Calculated properties

[GGA-PBE] rock salt ScN: unit cell volume (Z = 4) = 92.23 Å³, volume per atom = 11.53 Å³
[SevenNet-l3i5 (machine-learned potential)] PbLiOF (space group P4/nmm, tetragonal): unit cell volume = 106.3 Å³, number of atoms in the cell = 8, volume per atom = 13.28 Å³
[r²SCAN] V₆GeAs (space group Pm3̄, cubic): unit cell volume = 105.2 Å³, number of atoms in the cell = 8
[GGA-PBEsol] AgCuS (space group P6₃/mmc, hexagonal): unit cell volume (6 atoms) = 94.16 Å³
[r²SCAN] Li₁₃Zn₄N₇ (space group R3̄m, rhombohedral): unit cell volume (hexagonal axes, 144 atoms) = 1450 Å³, volume per atom = 10.07 Å³
[r2SCAN+U+rVV10] Cs₂MnCl₄F₂ (space group I4/mmm, tetragonal): unit cell volume = 473.6 Å³, number of formula units Z = 2
[r²SCAN] Yb₂AlGe₂ (space group P4/mbm, tetragonal): unit cell volume = 209.6 Å³, number of atoms in the cell = 10
[vdW-DF-cx] RbK₄AuBi₂ (space group R3̄m, rhombohedral): unit cell volume (hexagonal axes, 24 atoms) = 928.6 Å³